First-principles data

Crystal, Symmetry, Theory, Remark, Result
CuAu-ordered CuGaS2, "P-4m2, #115", r2SCAN+rVV10, -, unit-cell volume 73.40 Å³; number of atoms in the cell 4
NiAg2Si, "I-4m2, #119", r²SCAN, doubtful: it relaxed to a cell whose proportions differ from the given one's by over 8%, unit-cell volume (8 atoms) 115.3 Å³
Sc6NiTe2, "P-62m, #189", PBEsol, -, unit-cell volume (9 atoms) 188.4 Å³
Ti4CuAuN2, P-6m2, r²SCAN, -, unit-cell volume (8 atoms) 102.9 Å³
Sr2RuNbO6, "P4/mbm, #127", MACE-MPA-0 (machine-learned potential), -, unit-cell volume 263.2 Å³; number of formula units Z 2
Ti2Nb3W5Si8N22, "P3m1, #156", r²SCAN, -, unit-cell volume 416.8 Å³; number of atoms in the cell 40
Cd5HgSe4Te2, "P3m1, #156", HSE06, -, unit-cell volume 373.4 Å³; number of formula units Z 1
half-Heusler LiCdP, "F-43m, #216", HSEsol, -, unit-cell volume (Z = 4) 219.5 Å³; volume per atom 18.29 Å³